DFT results

- diamond-cubic Ge, Al(Ge)-N(Ge) complex: r²SCAN lowest energy found relative to the nearest pair (charge 0, 4.01 Å apart) 1.00 eV, lowest energy found relative to the nearest pair (charge 0, 4.71 Å apart) 1.13 eV, lowest energy found relative to the nearest pair (charge 0, 5.68 Å apart) 1.11 eV
- monoclinic ZrO2 (space group P2_1/c, No. 14), C(O)-Ti(Zr) complex: r²SCAN lowest energy found relative to the nearest pair (charge -2, 3.88 Å apart) 0.41 eV, lowest energy found relative to the nearest pair (charge -2, 4.05 Å apart) 0.52 eV, lowest energy found relative to the nearest pair (charge -2, 4.27 Å apart) 0.47 eV, lowest energy found relative to the nearest pair (charge -2, 4.4 Å apart) 0.51 eV, lowest energy found relative to the nearest pair (charge -2, 4.47 Å apart) 0.47 eV, lowest energy found relative to the nearest pair (charge -2, 4.52 Å apart) 0.30 eV
- wurtzite ZnO, Al(Zn)-Va(Zn) complex: r²SCAN lowest energy found relative to the nearest pair (charge -1, 4.56 Å apart) 0.38 eV
- bixbyite In2O3, F(O)-N(O) complex: r²SCAN lowest energy found relative to the nearest pair (charge 0, 4.33 Å apart) 0.30 eV